DFT results

| Crystal | Symmetry | Functional | Remark | Result |
|---|---|---|---|---|
| CsYZr2O6 | P4/mmm | PBE | - | conventional cell volume 144.6 Å³; number of atoms in the cell 10 |
| rock-salt ZrN | Fm-3m | r2SCAN+rVV10 | - | cell volume (Z = 4) 95.92 Å³; volume per atom 11.99 Å³ |
| NiO8Pb2Pd | Imm2 | PBEsol | - | volume of the unit cell (24 atoms) 283.7 Å³; volume per atom 11.82 Å³ |
| YLuCu2Te4 | P2/m | optPBE-vdW | - | volume of the conventional unit cell 227.6 Å³; number of atoms in the cell 8 |
| Ir3Ni | Pm-3m | r²SCAN | doubtful | conventional cell volume 54.24 Å³; number of formula units Z 1; volume per atom 13.56 Å³ |
| Pd3HgCd3Sn | Pm | PBE | - | unit-cell volume 153.1 Å³; number of formula units Z 1 |
| fcc copper | - | PET-OMat-S (machine-learned potential) | - | cell volume V (4 atoms) 47.13 Å³; volume per atom 11.78 Å³ |
| B4C4Ta7 | Immm | r²SCAN | - | volume of the unit cell (30 atoms) 323.1 Å³ |
| GaRuSr2 | R3m | LDA | - | conventional cell volume (hexagonal axes) 366.5 Å³; number of formula units Z 3; volume per atom 30.54 Å³ |
| AsAu10C12PZr24 | P21/m | r²SCAN | - | unit-cell volume (96 atoms) 1620 Å³ |
| AuInSn | R-3m | r²SCAN | - | unit cell volume (hexagonal axes) 439.4 Å³; number of formula units Z 6 |
| AlInNSb | R3m | HISS | - | volume of the conventional unit cell (hexagonal axes, 24 atoms) 471.0 Å³ |
| Al4Co4Rh2Ru2Ta3Ti | Fmm2 | PBEsol | - | volume of the conventional unit cell 866.0 Å³; number of atoms in the cell 64 |
| AlCaInSe4 | I-4 | PBEsol | - | cell volume V 384.8 Å³; number of atoms in the cell 14 |
| InMg6Sn | P4/mmm | PBE | - | unit cell volume 181.6 Å³; number of formula units Z 1 |
| Li6Pb2Pt | P-62m | MACE-MPA-0 (machine-learned potential) | - | unit cell volume 168.6 Å³; number of atoms in the cell 9; volume per atom 18.73 Å³ |
| ordered Sn0.5Si0.5O2 | Cmmm | LDA | - | cell volume (12 atoms) 117.0 Å³; volume per atom 9.749 Å³ |
| Ti3AlC4 | Pm-3m | r²SCAN | - | cell volume (Z = 1) 80.32 Å³ |
| Ag2AsCuSe4 | I-4 | r2SCAN+rVV10 | - | volume of the conventional unit cell 383.2 Å³; number of formula units Z 2 |
| LaPtSb | F-43m | r²SCAN | - | volume of the conventional unit cell (Z = 4) 319.4 Å³ |
| As2GdNi2Zr | P63/mmc | r²SCAN | - | volume of the unit cell 206.4 Å³; number of atoms in the cell 12; volume per atom 17.20 Å³ |
| MgS8V4 | R-3m | r²SCAN | - | unit-cell volume (hexagonal axes) 720.7 Å³; number of formula units Z 3; volume per atom 18.48 Å³ |
| AlGaInP3 | Cm | PET-OMat-S+D3(BJ) (machine-learned potential) | - | unit cell volume 261.9 Å³; number of atoms in the cell 12; volume per atom 21.83 Å³ |
| BiSbSe4 | Cm | r2SCAN+rVV10 | - | unit cell volume 662.9 Å³; number of atoms in the cell 24; volume per atom 27.62 Å³ |
| AgAl5 | P2/m | r²SCAN | - | cell volume 97.37 Å³; number of atoms in the cell 6; volume per atom 16.23 Å³ |
| Pd7In2Ga2 | P-1 | r²SCAN | - | volume of the conventional unit cell 177.2 Å³; number of atoms in the cell 11 |
| CoCu2Se3 | P63/mmc | HSE06+D3 | - | conventional cell volume 206.9 Å³; number of atoms in the cell 12; volume per atom 17.24 Å³ |
| AgAl2 | Fm-3m | r²SCAN | - | unit cell volume (12 atoms) 221.2 Å³; volume per atom 18.43 Å³ |
| alpha-SnSe | Pnma | AM05 | - | cell volume (8 atoms) 210.1 Å³; volume per atom 26.26 Å³ |
| BBaNaO3 | C2/m | SevenNet-0 (machine-learned potential) | - | volume of the conventional unit cell (Z = 4) 338.4 Å³ |
| Fe6AlSi | P4/mmm | PBE | - | volume of the conventional unit cell 91.04 Å³; number of atoms in the cell 8 |
| BeBi2Sn | P3m1 | r2SCAN+rVV10 | - | unit-cell volume 2292 Å³; number of atoms in the cell 80 |